| Formula | Symmetry | Case | experiment | Functional | Remark | Result |
|---|---|---|---|---|---|---|
| tetragonal Ag2HgSnTe4(101) surface | I-4 | - | - | the study of adsorption in HSE06 (starting from r²SCAN+rVV10's structures) | on one of two sides that nearly tie | energy of sulfur adsorption with the Heyd–Scuseria–Ernzerhof (HSE06) functional 0.89 eV |
| CaIn2SnO6 | R3 | at 600 K | - | r2SCAN | - | median heat-carrier MFP 39 nm; median group speed of heat-conducting phonon modes 3.1 km s⁻¹; median lifetime of heat-carrying phonons 9.9 ps |
| rhombohedral Re4As6Se3(01-12) surface | R3m | - | - | r²SCAN+rVV10 | - | surface energy σ 1.0 J m⁻² |
| amorphous SiO2/largely crystalline HfO2 with a layer of Sr oxide at 3.6×10¹⁴ cations/cm² | - | - | - | r2SCAN | a learned potential made the glass; this method failed its lab check | Vth shift -0.639 V; increase in stack thickness 1.261 Å; ΔE per cation vs. crystalline oxide -1.436 eV |
| RaSn2Cl6 | C2/m | - | - | r²SCAN+rVV10 | - | DOS effective mass m*_DOS (holes) 3.3 m₀; Nv at 300 K 1.5e+20 per cm³; splitting of the top two valence bands 0.03 eV |
| CdZn7Se8 | F-43m | Se on Cd's site | - | r²SCAN with HSE06 band edges | further charges may be stable | charge-state transition level (+2/+1) referenced to the VBM 0.34 eV; charge-state transition level (+2/+1) under the CBM 1.88 eV; charge-state transition level (+1/0) referenced to the VBM 0.76 eV; charge-state transition level (+1/0) under the CBM 1.46 eV; charge-state transition level (0/−2) referenced to the VBM 1.84 eV; charge-state transition level (0/−2) under the CBM 0.37 eV |
| monoclinic MgSb2S4 | C2/m | - | - | r²SCAN+rVV10 | - | average on-site force constant of Mg 84 N/m; average on-site force constant of Sb 132 N/m; average on-site force constant of S 107 N/m |
| monoclinic HfSSe | Cm | - | - | rev-vdW-DF2 | - | heat of formation -1.5 eV per atom |
| CdO | R3m | - | CdO (Fm-3m): formation enthalpy = -259 kJ/mol (298 K) | HSE06 | - | heat of formation -1.0 eV per atom |
| monoclinic Ba2In2Sn3 | C2/m | - | - | r2SCAN | - | compression modulus 36 GPa |
| triclinic Al8GaSi | P1 | - | - | PET-OMAD-S (machine-learned potential) | doubtful; without LO-TO splitting | top zone-centre optical mode 319 cm^-1 |
| InSe(0001) (P6_3/mmc)/Ag2O3(110) | - | - | - | r²SCAN+rVV10 | - | ideal work of separation 1.01 J m⁻²; d_min (film–substrate) 1.72 Å; interface dipole barrier -1.44 eV |